DFT results

DFT-r2SCAN predicts that a random solid solution of Nb₀.₅Ti₀.₅C (Fm-3m) has an average Nb–C nearest-neighbor distance of 2.22 Å and an average Ti–C nearest-neighbor distance of 2.19 Å.

DFT-r2SCAN predicts that a random solid solution of Cu₂SiSe₀.₇₅S₂.₂₅ (Cc) has an average Cu–Se nearest-neighbor distance of 2.42 Å, an average Cu–S nearest-neighbor distance of 2.29 Å, an average Si–Se nearest-neighbor distance of 2.29 Å and an average Si–S nearest-neighbor distance of 2.18 Å.